Zr3ReAl3Si2 (P-62m) by DFT-PBEsol → cell volume V 152.7 Å³, number of atoms in the cell 9
chromium tetrafluoride (I41md) by r2SCAN+U → cell volume V 239.0 Å³, number of atoms in the cell 20
Ba2Co2Pd3Al4 (Cmce) by DFT-PBE → cell volume V (44 atoms) 876.9 Å³
Tl2SeBr6 (I4/m) by r2SCAN+rVV10 → cell volume V (18 atoms) 545.6 Å³
Rb2MgCl4 (I4/mmm) by MACE-MPA-0 (machine-learned potential) → cell volume V (14 atoms) 423.4 Å³
CdCrRh2 (P4/mmm) by AM05 → cell volume V (4 atoms) 56.50 Å³
Ag3F4 (P21/c) by DFT-r2SCAN → cell volume V 206.9 Å³, number of atoms in the cell 14
Pb2SSe (P3m1) by revPBE → cell volume V (4 atoms) 121.5 Å³, volume per atom 30.38 Å³
Ca3AsF3 (P21/m) by DFT-HSE06 → cell volume V (Z = 2) 304.1 Å³, volume per atom 21.72 Å³
MoWCo4Ni2 (Cmmm) by mBEEF → cell volume V 178.9 Å³, number of formula units Z 2, volume per atom 11.18 Å³
CaRuO4 (Cmcm) by DFT-r2SCAN → cell volume V (24 atoms) 307.7 Å³, volume per atom 12.82 Å³
strontium oxide (P63/mmc) by DFT-r2SCAN → cell volume V 136.6 Å³, number of formula units Z 4, volume per atom 17.07 Å³
ZrNb5C4 (P3m1) by MS1 → cell volume V (Z = 1) 137.0 Å³
LaAuZn (P-6m2) by LAK → cell volume V 74.44 Å³, number of atoms in the cell 3
CoSi (C2/m) by DFT-PBEsol → cell volume V (16 atoms) 184.0 Å³
HfNbSi2 (Pmmm) by DFT-PBEsol → cell volume V (4 atoms) 64.69 Å³